formula; space group; functional; unscreened plasma energy of free electrons [eV]; least unscreened plasma energy over polarisations [eV]; lowest plasmon [eV]; plasmonic quality −ε1/ε2 at 633 nm; sunlight absorbed by an opaque piece [%]; daylight through a 10 nm film [%]
ordered Sr0.75Ca0.25Al2; P3m1, trigonal; r2SCAN; 4.44; 3.94; 12.55; 0.33; 34; 27
MgRh6Zn5; Immm, orthorhombic; r2SCAN; 6.41; 6.29; 16.00; 0.16; 34; 34